First-principles data

* ZrSnS3Te in Cm: r²SCAN+D3(BJ) conventional cell volume 299.7 Å³, number of atoms in the cell 12, volume per atom 24.98 Å³
* InAlSe2 in Cc: SevenNet-l3i5 (machine-learned potential) conventional cell volume 447.3 Å³, number of formula units Z 4, volume per atom 27.96 Å³
* YScO3 in Pm-3m: SevenNet-0 (machine-learned potential) conventional cell volume (Z = 1) 65.07 Å³
* Mg2PN3 in Cmce: PBEsol conventional cell volume 486.4 Å³, number of formula units Z 8
* Ba2CaTeO6 in I4/m: SCAN (remark: doubtful) conventional cell volume (20 atoms) 296.8 Å³
* lanthanum oxyfluoride in Pnma: r2SCAN conventional cell volume (Z = 4) 177.7 Å³
* SnPdTe2S2 in P2/m: r2SCAN conventional cell volume 149.9 Å³, number of atoms in the cell 6
* Sr3BiO6 in R-3: SevenNet-l3i5 (machine-learned potential) conventional cell volume (hexagonal axes, 30 atoms) 513.7 Å³